First-principles data

CdCuY (I4mm) by r²SCAN-L -> density of states N(E) averaged over approximately EF ± 0.2 eV 0.687 states/eV per atom, Fermi velocity averaged over the Fermi surface 4.682 10⁵ m/s
Al2GaN4Sc (Cmmm), +2.4% strain along the [100] axis, no transverse cell relaxation by r2SCAN meta-GGA -> energy relative to the unstrained structure 7.915 meV per atom, stress along the uniaxial loading direction (positive for tension) 11.26 GPa
Ba8Pd3Pt (R-3m) by r²SCAN+rVV10 -> DOS at the Fermi level 0.43 per eV per atom
Ga5MnPd6 (Cmmm) by r2SCAN meta-GGA -> μ0M 0.29 T, degree of spin polarisation at the Fermi energy -2 %
LiCuO2 (C2/m) by r2SCAN meta-GGA -> rigidity modulus 49.0 GPa, Young's modulus E 125 GPa, Poisson ratio 0.27, ρ 4.58 g/cm³, bulk modulus −V(∂P/∂V) 76.3 GPa, universal anisotropy 3.4
CuY8Zn2 (C2/m) by r2SCAN meta-GGA -> paramagnetic Curie temperature θp 48 K
Cu2GaInNi2Ti2 (P-4m2) by r2SCAN meta-GGA -> unscreened plasma energy of the conduction electrons 3.10 eV, minimum unscreened plasma energy over polarizations 2.94 eV, ħω of the lowest plasmon 14.50 eV, solar-weighted absorptance of an optically thick sample 49 %, fraction of daylight transmitted by a 10-nm-thick film 29 %, hyperbolic spectral bandwidth Δ(ħω) 0.00 eV
HgGaCl4 (P-1) by r²SCAN+rVV10 shifted to the HSE06 gap -> n∞ 1.91, high-frequency relative permittivity 3.64, optical constant n at 589 nm 1.97, birefringence in the long-wavelength limit 0.218, birefringence at 589 nm 0.274, constringence 20